Computed values

DFT-PBEsol gives Ga2AlBP4 [R3m, No. 160] a unit cell volume (hexagonal axes, Z = 3) of 432.4 Å³.

PET-OMAD-S (machine-learned potential) gives Ti3C2 [R3m, No. 160] a unit cell volume (hexagonal axes) of 177.3 Å³ and a number of formula units Z of 3.

DFT-r2SCAN predicts that Ca2PtGeP4 [P1, No. 1] has a unit cell volume (80 atoms) of 1674 Å³.

MACE-MPA-0 (machine-learned potential) gives UPd2Ga2 [I4/mmm, No. 139] a unit cell volume of 186.1 Å³ and a number of formula units Z of 2.

DFT-r2SCAN predicts that La3Co2Ge2 [Immm, No. 71] has a unit cell volume (Z = 2) of 333.6 Å³.

rev-vdW-DF2 gives TaNb2ReS8 [P2/m, No. 10] a unit cell volume of 226.8 Å³, a number of formula units Z of 1 and a volume per atom of 18.90 Å³.

PET-OMAD-S (machine-learned potential) predicts that GaAlPSb [Pmm2, No. 25] has a unit cell volume of 96.92 Å³ and a number of formula units Z of 1.

DFT (LDA) predicts that YScGa2N4 [I-4m2, No. 119] has a unit cell volume of 177.7 Å³ and a number of formula units Z of 2.